Simulation summary

compound & space group & functional & arithmetic mean of the Voigt and Reuss shear moduli [GPa] & Hill-averaged Young's modulus [GPa] & C$_{11}$ [GPa] & C$_{12}$ [GPa] & C$_{13}$ [GPa] & C$_{33}$ [GPa] \\
\hline
InBN$_2$ & P-4m2 & PET-MAD-S 1.6 (machine-learned potential) & 100.6 & 262.0 & 386.7 & 72.41 & 164.7 & 445.6 \\